1. Co$_{18}$Cu$_{11}$IrNi$_{14}$(0001) in R$\bar{3}$m: RPBE C adsorption energy (RPBE) 2.59 eV
2. In$_4$MgRh in Pmma: DFT (r2SCAN) reflectance at 450 nm 63 %, reflectance at 550 nm 66 %, reflectance at 633 nm 67 %, reflectance at 650 nm 67 %
3. VMnC in Pna21, double counting: fixed, bands: pbesol, kelvin: 600: PBEsol+DMFT at 600 K with a fixed double counting proportion of states on the magnetic ions at the poorer edge of the DMFT band gap, defined as 0 if the gap is absent or set by a broad band 0.00 %
4. B$_4$Mo$_3$Ti$_3$ in Amm2: DFT (r2SCAN) reflectance at 450 nm 51 %, reflectance at 550 nm 55 %, reflectance at 633 nm 55 %, reflectance at 650 nm 55 %
5. CsF$_6$Tc in R$\bar{3}$m: DFT (r2SCAN) shortest Tc–F distance 1.88 Å, shortest Cs–F distance 3.11 Å
6. Sr3Mn2RuO9 in P-3m1: r²SCAN+U Mn atomic magnetic moment μ(Mn) 3.03 Bohr magnetons, Ru atomic magnetic moment μ(Ru) -1.42 Bohr magnetons
7. AsBiSe$_2$Te in R3m: r²SCAN+rVV10 mean phonon frequency ⟨ω⟩ for Bi atoms 76 1/cm, mean phonon frequency ⟨ω⟩ for As atoms 114 1/cm, mean phonon frequency ⟨ω⟩ for Te atoms 97 1/cm, mean phonon frequency ⟨ω⟩ for Se atoms 121 1/cm
8. LaRuSn$_2$ in P2$_1$/m: DFT (r2SCAN) CIELAB lightness 74, CIELAB a* -2, color parameter b* 4, metric chroma C*$_{ab}$ 5